* LiMgHgAs (lithium magnesium mercury arsenide) [No. 216]: DFT-PBEsol volume of the unit cell (Z = 4) 299.3 Å³
* V3OBr6 [No. 12]: r2SCAN+rVV10 unit cell volume 478.4 Å³, number of formula units Z 2
* Cu2HgSiSTe3 [No. 8]: HSE03 unit cell volume 416.6 Å³, number of atoms in the cell 16
* NbReO6 (niobium rhenium oxide) [No. 146]: DFT (r2SCAN) unit cell volume (hexagonal axes, 24 atoms) 327.8 Å³
* hexagonal germanium dioxide: DFT-PBE cell volume (Z = 3) 129.4 Å³
* MgPtAuZn [I-4m2]: DFT (r2SCAN) volume of the conventional unit cell (8 atoms) 123.8 Å³
* tellurium [No. 123]: DFT-PBE unit cell volume 33.34 Å³, number of atoms in the cell 1
* Nb2O3Br4 [No. 5]: r2SCAN+rVV10 unit cell volume (18 atoms) 431.8 Å³, volume per atom 23.99 Å³
* HfGe3O8 [No. 12]: CHGNet 0.3.0 (machine-learned potential) unit cell volume 251.3 Å³, number of atoms in the cell 24
* NaMnF3 [Pnma]: AM05 cell volume 257.0 Å³, number of formula units Z 4
* CsGaSe3 [P21/c]: PET-OMAD-S (machine-learned potential) conventional cell volume 626.5 Å³, number of atoms in the cell 20
* K3SiTe3 [C2/m]: r2SCAN+rVV10 unit cell volume 1024 Å³, number of formula units Z 4, volume per atom 36.57 Å³
* Ag-Zn-Ga compound Ag2Zn2Ga [No. 15]: DFT (r2SCAN) volume of the unit cell (20 atoms) 315.2 Å³, volume per atom 15.76 Å³
* Pb2CdO2ICl [No. 8]: rVV10 cell volume 343.0 Å³, number of atoms in the cell 14
* Sc6P3Sb2Bi [C2/m]: DFT-PBEsol unit cell volume (Z = 2) 511.2 Å³
* AuIrO4 [C2/m]: DFT (r2SCAN) volume of the conventional unit cell 1409 Å³, number of atoms in the cell 108
* Y2Co2Se5 (yttrium cobalt selenide) [No. 115]: r2SCAN+rVV10 conventional cell volume 419.6 Å³, number of atoms in the cell 18
* MnCoSi4 [P4/mmm]: DFT (r2SCAN) volume of the unit cell 74.28 Å³, number of atoms in the cell 6
* Ca4P2BrCl [I-4]: DFT (r2SCAN) unit cell volume 548.1 Å³, number of formula units Z 2, volume per atom 34.26 Å³
* In3P2As [No. 156]: DFT (r2SCAN) volume of the conventional unit cell (6 atoms) 159.9 Å³
* NaSc2AsO6 [No. 146]: hybrid DFT (HSE06) unit cell volume (hexagonal axes) 340.1 Å³, number of formula units Z 3
* cubic LaAlO3 [Pm-3m]: DFT-PBEsol unit cell volume 53.46 Å³, number of atoms in the cell 5
* silver thioarsenite [No. 161]: MACE-MPA-0 (machine-learned potential) cell volume (hexagonal axes, 42 atoms) 938.8 Å³
* Ba6Pd5O15 (barium palladium oxide) [No. 5]: DFT (r2SCAN) unit-cell volume 802.4 Å³, number of formula units Z 2
* Mg14ZrV [Amm2]: DFT (r2SCAN) unit cell volume 704.6 Å³, number of atoms in the cell 32
* Li2SrCrO4 [I-42m]: SevenNet-l3i5 (machine-learned potential) conventional cell volume 194.6 Å³, number of formula units Z 2
* YGaAl2N4 [P-42m]: SevenNet-l3i5 (machine-learned potential) cell volume (8 atoms) 103.0 Å³
* MgHg2SSe2 [Cmc21]: PET-OMat-S (machine-learned potential) unit cell volume (Z = 4) 673.3 Å³, volume per atom 28.06 Å³
* NbTaTi2Si4 [Pmm2]: DFT-PBEsol unit cell volume 118.7 Å³, number of formula units Z 1, volume per atom 14.83 Å³
* Fe3GaSb2 [P6/mmm]: DFT (r2SCAN) conventional cell volume (Z = 1) 106.1 Å³, volume per atom 17.68 Å³
* NaMnAsO4 [No. 62]: DFT-PBE (remark: not the ground state) unit cell volume (Z = 4) 369.7 Å³
* TiTaCoRuAl4 [No. 25]: DFT-PBEsol unit-cell volume (Z = 1) 119.7 Å³, volume per atom 14.96 Å³